r2SCAN predicts that Au1 Cl6 Ge2 Li1 (space group Pa-3, #205) has a cell volume of 1038 Å³ and a number of atoms in the cell of 40.
PBE gives B4 Ir3 La1 Os1 (space group P2, #3) a cell volume (Z = 2) of 237.2 Å³.
HSE06 predicts that B1 Rh1 (space group I4/mmm, #139) has a cell volume (8 atoms) of 92.89 Å³.
r2SCAN gives C2 Co3 Ta6 V3 (space group Imm2, #44) a cell volume (56 atoms) of 756.0 Å³.
r2SCAN+D3(BJ)-ATM gives Al4 O10 Sn1 Ti1 (space group Amm2, #38) a cell volume (32 atoms) of 335.4 Å³.
rev-vdW-DF2 predicts that Bi7 S12 Sb1 (space group Pm, #6) has a cell volume (Z = 1) of 497.5 Å³.
r2SCAN gives HfZrN2S (space group P3m1) a cell volume of 72.10 Å³, a number of atoms in the cell of 5 and a volume per atom of 14.42 Å³.
TM predicts that RbInO2 (space group R3m) has a cell volume (hexagonal axes) of 187.4 Å³ and a number of atoms in the cell of 12.
SevenNet-0 (machine-learned potential) predicts that Hf1 Se6 Zr2 (space group P-3m1, #164) has a cell volume of 213.1 Å³, a number of atoms in the cell of 9 and a volume per atom of 23.68 Å³.
r2SCAN+SOC gives Cu7 Ga1 (space group Fm-3m, #225) a cell volume (32 atoms) of 377.5 Å³.
PBEsol gives Mo2 Pt5 Rh2 (space group C2/m, #12) a cell volume (Z = 2) of 263.0 Å³.
mBEEF gives NbMo3 (space group Immm) a cell volume of 126.8 Å³, a number of formula units Z of 2 and a volume per atom of 15.85 Å³.
r2SCAN predicts that N1 Re3 W1 (space group P6_3mc, #186) has a cell volume (Z = 2) of 129.5 Å³.
PBEsol predicts that Br1 Cl1 K2 (space group Cm, #8) has a cell volume (32 atoms) of 1049 Å³.
r2SCAN+D4 predicts that C2 Cl4 F2 (space group Pnma, #62) has a cell volume of 667.8 Å³, a number of atoms in the cell of 32 and a volume per atom of 20.87 Å³.
PBEsol predicts that Ag2 Mg1 Si1 Te4 (space group I-42m, #121) has a cell volume (Z = 2) of 486.7 Å³.